First-principles data

Ga2Al2PAs3 in #8, V(Al)⁰ defect (next to 2 As and 2 P), relative to the pure elements, supercell of 32 atoms | r2SCAN+D3(BJ)-ATM (remark: doubtful: a missing or small moment may come from starting with too little spin, or none) | defect formation energy 4.85 eV
MgZr3N in Pm-3m, neutral N vacancy, 35-atom cell, from the pure elements | r2SCAN+rVV10+SOC (remark: doubtful: it includes the strain energy of another functional's geometry) | defect formation energy 4.78 eV
Bi2(CO3)3 (bismuth(III) carbonate) in #199, V(Bi)⁰ defect, bismuth-rich environment | r²SCAN | defect formation energy 7.11 eV
orthorhombic BaCu2Se2, V(Cu)⁰ defect, copper-rich environment | r²SCAN | defect formation energy -0.30 eV
C40 NbSi2 in P6222, neutral Si vacancy, Si-rich | r²SCAN | defect formation energy 2.47 eV
InB4Sb5 in Cm, neutral In-on-Sb antisite (next to 3 B), 30-atom cell, from the pure elements | PBEsol | defect formation energy 0.61 eV